RbNb3O8 (Cmcm) was studied in r2SCAN+rVV10, where its calculated density equals 4.41 g/cm^3, its energy relative to competing phases equals 3 meV per atom and its cohesive energy of the solid equals 6.54 eV/atom.